DFT results

We ran DFT-r2SCAN on rhombohedral Ga₂Pd₇Ca₃ (space group No. 166) and found that its plasma frequency is 3.36 eV, its rms Fermi velocity is 4.87 ×10⁵ m/s, its resistivity times mean free path is 22.8 ×10⁻¹⁶ Ω m², its lowest plasma frequency is 2.82 eV, its highest plasma frequency is 4.24 eV and its resistivity times mean free path along best axis is 15.3 ×10⁻¹⁶ Ω m².